DFT results

r²SCAN+rVV10 gives montroydite (HgO) (Pnma) (remark: without LO-TO splitting) a highest zone-center phonon of 588 cm⁻¹.